{"compound": "α-BaAl2Ge2", "method": "r2SCAN+rVV10", "unit cell volume [Å³]": 477.0, "number of formula units Z": 4}
{"compound": "La4HfN5", "space_group": "R-3m", "method": "DFT-r2SCAN", "unit cell volume (hexagonal axes, 30 atoms) [Å³]": 504.0, "volume per atom [Å³]": 16.80}
{"compound": "Mn3CoSn4", "space_group": "P4/mmm, No. 123", "method": "SOGGA", "unit cell volume (Z = 1) [Å³]": 130.8}
{"compound": "orthorhombic As", "method": "rev-vdW-DF2", "unit cell volume (8 atoms) [Å³]": 183.4, "volume per atom [Å³]": 22.93}
{"compound": "Magnéli phase V4O7", "method": "AM05", "unit cell volume [Å³]": 209.0, "number of formula units Z": 2}
{"compound": "C6H12O2", "space_group": "P-1, No. 2", "method": "rVV10", "unit cell volume (Z = 2) [Å³]": 326.5}
{"compound": "C2H5N3O3", "space_group": "Cc, No. 9", "method": "r2SCAN+D3(BJ)", "unit cell volume [Å³]": 419.9, "number of atoms in the cell": 52}
{"compound": "WSSe", "space_group": "Cm", "method": "GFN1-xTB (tight binding)", "unit cell volume (24 atoms) [Å³]": 428.8, "volume per atom [Å³]": 17.87}
{"compound": "simple cubic Bi", "method": "DFT-PBEsol", "unit cell volume (1 atom) [Å³]": 33.52}
{"compound": "C4H5N3Se", "space_group": "P-1, No. 2", "method": "rVV10", "unit cell volume (Z = 2) [Å³]": 282.8}
{"compound": "Ga5AsTe4", "space_group": "R3m, No. 160", "method": "HSE06+D3", "unit cell volume (hexagonal axes, 30 atoms) [Å³]": 820.2, "volume per atom [Å³]": 27.34}
{"compound": "Ti5Cu3Ga2", "space_group": "P3m1, No. 156", "method": "PET-OMat-S (machine-learned potential)", "unit cell volume [Å³]": 155.3, "number of atoms in the cell": 10}
{"compound": "Ir2Au3", "space_group": "Immm, No. 71", "method": "DFT-PBEsol", "unit cell volume [Å³]": 158.0, "number of atoms in the cell": 10}
{"compound": "Ir2VO7", "space_group": "P21/c", "method": "r2SCAN+rVV10", "unit cell volume (Z = 4) [Å³]": 414.8}
{"compound": "Pd4AuSn", "space_group": "C2/m", "method": "r2SCAN+D3(BJ)+SOC", "unit cell volume [Å³]": 189.2, "number of formula units Z": 2}
{"compound": "Heusler Mn2VAl", "method": "DFT-r2SCAN", "unit cell volume [Å³]": 223.0, "number of formula units Z": 4}
{"compound": "Nb2CuAg3", "space_group": "P-6m2", "method": "MACE-MPA-0 (machine-learned potential)", "unit cell volume [Å³]": 99.63, "number of formula units Z": 1}
{"compound": "rhombohedral YOCl", "method": "r2SCAN+rVV10", "unit cell volume (hexagonal axes, 18 atoms) [Å³]": 345.1}
{"compound": "B2 MnZn", "space_group": "Pm-3m, No. 221", "method": "RPBE", "unit cell volume (Z = 1) [Å³]": 28.82}
{"compound": "Y7Al24CrO48", "space_group": "C2", "method": "DFT-r2SCAN", "unit cell volume [Å³]": 1693, "number of formula units Z": 2}
{"compound": "LiGaO2", "space_group": "Pna21", "method": "DFT (LDA)", "unit cell volume [Å³]": 167.2, "number of atoms in the cell": 16}
{"compound": "La2Ru3Ga9", "space_group": "Cmcm", "method": "DFT-r2SCAN", "unit cell volume [Å³]": 983.9, "number of atoms in the cell": 56}
{"compound": "CsLiSe", "space_group": "P21/m, No. 11", "method": "DFT-PBEsol", "remark": "doubtful: it relaxed to a cell whose proportions differ from the given one's by over 8%", "unit cell volume (Z = 2) [Å³]": 224.6, "volume per atom [Å³]": 37.43}
{"compound": "YAu2Tl", "space_group": "Fm-3m", "method": "mBEEF", "unit cell volume [Å³]": 343.8, "number of atoms in the cell": 16}
{"compound": "SrAg2Se2", "space_group": "P-3m1, No. 164", "method": "DFT-r2SCAN", "unit cell volume [Å³]": 124.2, "number of atoms in the cell": 5, "volume per atom [Å³]": 24.84}
{"compound": "CdHg2STe2", "space_group": "C222, No. 21", "method": "DFT-HSE06", "unit cell volume [Å³]": 342.3, "number of formula units Z": 2, "volume per atom [Å³]": 28.52}
{"compound": "B2 HfRu", "space_group": "Pm-3m", "method": "DFT-r2SCAN", "unit cell volume (2 atoms) [Å³]": 33.72}
{"compound": "AuTaF6", "space_group": "P42/mcm, No. 132", "method": "SevenNet-0 (machine-learned potential)", "unit cell volume [Å³]": 246.1, "number of formula units Z": 2}
{"compound": "chalcopyrite LiInSe2", "space_group": "I-42d", "method": "PBE+D3(BJ)", "unit cell volume (Z = 4) [Å³]": 410.5}
{"compound": "MgPtPd2", "space_group": "P4/mmm, No. 123", "method": "HSE12s", "unit cell volume [Å³]": 60.67, "number of formula units Z": 1}
{"compound": "Bi3SbS6", "space_group": "P21/m, No. 11", "method": "r2SCAN+rVV10", "unit cell volume (Z = 2) [Å³]": 519.4, "volume per atom [Å³]": 25.97}
{"compound": "CsMg3ZnNAs2", "space_group": "Pmm2", "method": "DFT-r2SCAN", "unit cell volume [Å³]": 178.3, "number of atoms in the cell": 8}